Calculated properties

Formula; Symmetry; Method; Result
AcCoSeO6; P312; r2SCAN+U shifted to the HSE06 gap; "refractive index at 589 nm (across c) 2.09; refractive index at 589 nm (along c) 2.01"
Na2HgPdF6; P1, triclinic; r2SCAN shifted to the HSE06 gap; "refractive index at 589 nm (at 24° from a) 1.57; refractive index at 589 nm (at 13° from b) 1.63; refractive index at 589 nm (at 45° from c) 1.66"
Y3NbO7; P-1, triclinic; r2SCAN shifted to the HSE06 gap; "refractive index at 589 nm (at 34° from c) 2.06; refractive index at 589 nm (at 45° from a) 2.07; refractive index at 589 nm (at 29° from b) 2.12"
C6H17Cl2N3O5Pt; P-1, triclinic; r2SCAN+rVV10 shifted to the HSE06 gap; "refractive index at 589 nm (at 34° from b) 1.71; refractive index at 589 nm (at 27° from c) 1.77; refractive index at 589 nm (at 26° from a) 1.81"
C4H4N2O10V4Zn; Cmcm, orthorhombic; r2SCAN+rVV10 shifted to the HSE06 gap; "refractive index at 589 nm (along a) 2.15; refractive index at 589 nm (along b) 2.25; refractive index at 589 nm (along c) 2.89"
Bi2MgMnO6; R3, rhombohedral; r2SCAN+U shifted to the HSE06 gap; "refractive index at 589 nm (across c) 2.63; refractive index at 589 nm (along c) 2.55"
RbHg2I; Cmcm; r2SCAN+rVV10 shifted to the HSE06 gap; "refractive index at 589 nm (along a) 4.23; refractive index at 589 nm (along b) 2.79; refractive index at 589 nm (along c) 4.20"
CrVO4-type VPO4; Cmcm, orthorhombic; r2SCAN+U shifted to the HSE06 gap; "refractive index at 589 nm (along a) 1.78; refractive index at 589 nm (along b) 1.99; refractive index at 589 nm (along c) 1.86"
Tl3Ag(SeO4)2; P-3m1, trigonal; r2SCAN shifted to the HSE06 gap; "refractive index at 589 nm (across c) 2.02; refractive index at 589 nm (along c) 2.08"
Ba2AgAlS4; P21/c, monoclinic; r2SCAN+rVV10 shifted to the HSE06 gap; "refractive index at 589 nm (along b) 2.28; refractive index at 589 nm (nearly perpendicular to the ab plane) 2.35; refractive index at 589 nm (at 5° from a) 2.39"
CuMg14NiO16; Pmmm, orthorhombic; r2SCAN+U shifted to the HSE06 gap; "refractive index at 589 nm (along a) 2.09; refractive index at 589 nm (along b) 1.74; refractive index at 589 nm (along c) 1.78"
K2CaNpTe4; P2/m, monoclinic; r2SCAN+rVV10 shifted to the HSE06 gap; "refractive index at 589 nm (at 37° from a) 2.49; refractive index at 589 nm (at 19° from c) 2.66; refractive index at 589 nm (along b) 2.92"
TlAtBr2; R-3m, rhombohedral; r2SCAN shifted to the HSE06 gap+SOC; "refractive index at 589 nm (across c) 1.96; refractive index at 589 nm (along c) 2.70"
Ag2SnSiS4; Pmn21, orthorhombic; r2SCAN shifted to the HSE06 gap; "refractive index at 589 nm (along a) 3.09; refractive index at 589 nm (along b) 2.65; refractive index at 589 nm (along c) 2.74"
Li6NIBr2; C2/m, monoclinic; r2SCAN shifted to the HSE06 gap; "refractive index at 589 nm (at 19° from c) 1.87; refractive index at 589 nm (along b) 1.91; refractive index at 589 nm (at 15° from a) 1.92"
LiPb2B5O10; P21/m; r2SCAN shifted to the HSE06 gap+SOC; "refractive index at 589 nm (at 43° from c) 1.87; refractive index at 589 nm (at 25° from a) 1.88; refractive index at 589 nm (along b) 1.91"